DFT (r2SCAN) run on CuNi3P8 (P2/m, monoclinic), nonmagnetic calculation finished: volume = 14.1 Å³ per atom
DFT (r2SCAN) run on AuAl (Pnma), (101) surface finished: γ_surf = 1.16 J m⁻²